DFT results

SrSb2F12 [P-1], 121Sb Mössbauer resonance; r²SCAN+rVV10; isomer shift against InSb (Sb) 9.85 mm/s; quadrupole coupling (Sb) -1.56 mm/s; field gradient Vzz (Sb) 3.56 ×10²¹ V/m²; field gradient's asymmetry (Sb) 0.61
La2Pt6BSb [Cm], 121Sb Mössbauer spectrum; r2SCAN; isomer shift against InSb (Sb) 3.02 mm/s; quadrupole coupling (Sb) 1.49 mm/s; field gradient Vzz (Sb) -3.39 ×10²¹ V/m²; field gradient's asymmetry (Sb) 0.29
Pd6La2Sb3 [P-62m], 121Sb Mössbauer resonance; r2SCAN; isomer shift against InSb (Sb) 1.82 mm/s; quadrupole coupling (Sb) 1.31 mm/s; field gradient Vzz (Sb) -2.99 ×10²¹ V/m²; field gradient's asymmetry (Sb) 0.94
NaSbCO7S [P2_1], 121Sb Mössbauer resonance; r2SCAN; isomer shift against InSb (Sb) -6.68 mm/s; quadrupole coupling (Sb) 17.88 mm/s; field gradient Vzz (Sb) -40.8 ×10²¹ V/m²; field gradient's asymmetry (Sb) 0.36
MnSbO4 [Cmmm], 121Sb Mössbauer resonance; r2SCAN; isomer shift against InSb (Sb) 7.96 mm/s; quadrupole coupling (Sb) 3.30 mm/s; field gradient Vzz (Sb) -7.53 ×10²¹ V/m²; field gradient's asymmetry (Sb) 0.21